Simulation summary

FePt4(121) (space group I4/m, #87) was studied in r2SCAN meta-GGA, where its r2SCAN energy change on adsorption of H2S without dissociation equals -0.93 eV. Mg2Rh2PtBi(001) (space group P4/nmm, #129) was studied in r2SCAN meta-GGA, where its r2SCAN energy change on adsorption of H2S without dissociation equals -0.13 eV.